Simulation summary

| Crystal | Symmetry | Method | Result |
|---|---|---|---|
| Ba$_{2}$NiCu | R3m, no. 160 | r²SCAN | unit-cell volume (hexagonal axes) 412.0 Å³; number of formula units Z 3 |
| K$_{2}$NaSnAs$_{2}$ | Ibam, no. 72 | r2SCAN+rVV10 | conventional cell volume (24 atoms) 713.5 Å³ |
| VRh4Ir | Cmmm | r²SCAN | unit cell volume 163.6 Å³; number of formula units Z 2 |
| HfCoPdGa | F-43m | r²SCAN | volume of the conventional unit cell (16 atoms) 242.7 Å³; volume per atom 15.17 Å³ |
| Ni4GaSn2Sb | I4/mmm | r²SCAN | unit-cell volume 271.0 Å³; number of formula units Z 2 |
| Ti$_{3}$Ni$_{2}$Zn | P4/mmm, no. 123 | PBEsol | unit cell volume (6 atoms) 82.16 Å³; volume per atom 13.69 Å³ |
| ScNiAs | F$\bar{4}$3m, no. 216 | r²SCAN | cell volume V 194.9 Å³; number of atoms in the cell 12; volume per atom 16.24 Å³ |
| ZrTi$_{2}$Ru$_{3}$ | P4/mmm, no. 123 | r²SCAN | unit cell volume (6 atoms) 92.26 Å³ |
| CaGa$_{2}$SnO$_{6}$ | R$\bar{3}$, no. 148 | r²SCAN | unit cell volume (hexagonal axes) 387.9 Å³; number of formula units Z 3 |
| Sr$_{2}$Ga$_{7}$Al | P$\bar{4}$m2, no. 115 | r²SCAN | cell volume 209.6 Å³; number of formula units Z 1 |
| Rb$_{2}$TlI$_{3}$ | P$\bar{3}$m1, no. 164 | r²SCAN | unit-cell volume (6 atoms) 290.1 Å³ |
| Ba2LuTaS6 | P21/c | HSE06 | volume of the unit cell 496.8 Å³; number of atoms in the cell 20 |